Computed values

NiCuGe₃O₈ [Cm], biaxially strained by -1.5% in the (100) plane | r²SCAN | lowest Γ-point phonon frequency excluding acoustic modes (imaginary reported as negative) 159.8 1/cm
AgAlSe2 [P-4m2] | r²SCAN | lowest Γ-point phonon frequency excluding acoustic modes (imaginary reported as negative) 48.07 1/cm | lattice thermal conductivity κL along c at 300 K 0.989 W/mK
K4Mn3SnCl12 [Im-3m] | r²SCAN+U+rVV10 | formation enthalpy -1.8 eV atom⁻¹
Cr₄GeS₈ [I4̄m2] | r²SCAN | net magnetization 0.0 μB per atom
C₁₃H₁₅AlN₂ [P1̄] | HSE | theoretical energy band gap 2.8 eV
ordered Mg₀.₅Zn₀.₅Se [P4̄m2] | r²SCAN+rVV10 | B/G 2.69 | longitudinal sound velocity vL 4.54 km s⁻¹ | shear wave velocity 2.26 km s⁻¹ | mean acoustic wave velocity 2.54 km s⁻¹ | θ_Debye 261 K | minimum lattice contribution to the thermal conductivity 0.60 W/mK
IrScBa₃O₆ [R3̄c] | r²SCAN | mean longitudinal optical phonon energy 47 meV
Y₃Si [Pnma] | r²SCAN | volume dependence of the magnetic moment, ∂ln m/∂ln V 0.36 | B 57.1 GPa
RbLiTe [F4̄3m] | WC (remark: without LO-TO splitting) | highest Γ-point phonon frequency 143 1/cm
BiCaS₃ [C2/m] | r²SCAN | d_avg (S site to first-shell neighbours) 2.761 Å
ScGa7N8 [Cm], interstitial H, in the growth that favours it most | r²SCAN with HSE06 band edges | E_form (EF at midgap) 0.96 eV
Ag (111)/BaSi₂O₅ (100) | r²SCAN+rVV10 (remark: this method failed a lab check: work of separation) | interface separation energy 0.333 J m⁻²
Cd7ZnTe8 [F-43m], Cu on Zn's site | the study of a defect (r²SCAN+rVV10, along one configuration coordinate) | defect luminescence FWHM at 300 K 0.12 eV
Pd₃Bi₂O₈ [C2/m] | r²SCAN | cell volume per atom 14 Å³ per atom
Ca2NiFeO6 [C2/m] | r²SCAN+U | DOS at EF 0.19 per eV per atom
LiBi2PdO6 [R3] | HSE | maximum absolute site-projected moment within O spheres 0.18 μB